Computed values

compound	space group	system	functional	remark	result
monoclinic SrYF5	C2/c	Mn replacing Y	DD-RSH-CAM	-	ε(0/-) − E_v 5.57 eV; E_c − ε(0/-) 7.61 eV; ε(-/2-) − E_v 12.87 eV; E_c − ε(-/2-) 0.31 eV
monoclinic dibarium trisilicate (Ba2Si3O8)	P2_1/c	K replacing Ba, 4e (0.08, 0.23, 0.11)	HSE06 hybrid DFT	further charges may be stable	ε(0/-) − E_v 0.95 eV; E_c − ε(0/-) 5.35 eV
cubic DyPdBi	F-43m	Dy vacancy	r2SCAN with HSE06 band edges	4f levels left out	ε(0/-) − E_v 0.01 eV; E_c − ε(0/-) 0.23 eV; ε(-/2-) − E_v 0.03 eV; E_c − ε(-/2-) 0.21 eV; ε(2-/3-) − E_v 0.08 eV; E_c − ε(2-/3-) 0.16 eV
triclinic ZnIn2TeSe3	P1	F replacing Te	r2SCAN+rVV10 with HSE06 band edges	-	ε(+/-) − E_v 1.03 eV; E_c − ε(+/-) 0.63 eV
monoclinic ordered AgAlTe1.5Se0.5	C2	Te vacancy, site at 0 0.71 0, multiplicity 2, Wyckoff letter a	r2SCAN+rVV10 with HSE06 band edges	-	ε(2+/0) − E_v 0.36 eV; E_c − ε(2+/0) 1.71 eV; ε(0/-) − E_v 1.32 eV; E_c − ε(0/-) 0.75 eV; ε(-/2-) − E_v 1.61 eV; E_c − ε(-/2-) 0.46 eV
Gd2S3-type yttrium sesquioxide	-	N replacing O, crystallographic site 4c, frac. coords. [0.13, 0.25, 0.78]	r2SCAN with HSE06 band edges	-	ε(3+/2+) − E_v 0.73 eV; E_c − ε(3+/2+) 3.55 eV; ε(2+/+) − E_v 1.24 eV; E_c − ε(2+/+) 3.04 eV; ε(+/0) − E_v 1.88 eV; E_c − ε(+/0) 2.39 eV
orthorhombic CH10AlFN2O6P2	Cmcm	S replacing N	HSE06 hybrid DFT	-	ε(+/-) − E_v 4.16 eV; E_c − ε(+/-) 3.18 eV
tetragonal ordered Mg0.5Cd0.25Zn0.25O	I-42m	Zn vacancy	DD-RSH-CAM	-	ε(-/2-) − E_v 3.42 eV; E_c − ε(-/2-) 1.14 eV
HoAsO4	I41/amd	interstitial As	DD-RSH-CAM	further charges may be stable; 4f levels left out	ε(5+/3+) − E_v 2.55 eV; E_c − ε(5+/3+) 5.57 eV; ε(3+/+) − E_v 3.75 eV; E_c − ε(3+/+) 4.37 eV; ε(+/-) − E_v 5.61 eV; E_c − ε(+/-) 2.51 eV
monoclinic Na5Hf2F13	C2/m	Ta replacing Hf	r2SCAN with HSE06 band edges	-	ε(+/0) − E_v 6.31 eV; E_c − ε(+/0) 2.71 eV; ε(0/-) − E_v 7.90 eV
amorphous Al25Hf12.5O62.5	-	Cd replacing Hf, avg. over sites	HSE06 hybrid DFT	this method failed its lab check; a learned potential made the glass	ε(0/-) − E_v 2.30 eV; E_c − ε(0/-) 3.43 eV; ε(-/2-) − E_v 1.42 eV; E_c − ε(-/2-) 4.31 eV; ε(0/2-) − E_v 1.86 eV; E_c − ε(0/2-) 3.87 eV
YScO3	Ibca	Zr on Y's site, site 8e at 0 0.25 0.04	HSE06 hybrid DFT	-	ε(2-/3-) − E_v 5.55 eV; E_c − ε(2-/3-) 0.09 eV
inverse spinel magnesium orthostannate	Imma	Mg-on-Sn antisite defect	r2SCAN with HSE06 band edges	further charges may be stable	ε(0/-) − E_v 1.58 eV; E_c − ε(0/-) 2.90 eV; ε(-/2-) − E_v 2.07 eV; E_c − ε(-/2-) 2.41 eV
orthorhombic potassium triniobate (KNb3O8)	Cmcm	native Nb interstitial	DD-RSH-CAM	-	ε(5+/3+) − E_v 4.10 eV; E_c − ε(5+/3+) 1.59 eV; ε(3+/2+) − E_v 4.71 eV; E_c − ε(3+/2+) 0.98 eV
zinc monoselenide (ZnSe)	-	interstitial H	r2SCAN with HSE06 band edges	-	ε(+/-) − E_v 1.63 eV; E_c − ε(+/-) 0.78 eV
Hf3ZrO8	P1	interstitial O	r2SCAN with HSE06 band edges	-	ε(2+/+) − E_v 0.09 eV; E_c − ε(2+/+) 5.69 eV; ε(+/0) − E_v 0.78 eV; E_c − ε(+/0) 5.00 eV; ε(0/2-) − E_v 2.22 eV; E_c − ε(0/2-) 3.56 eV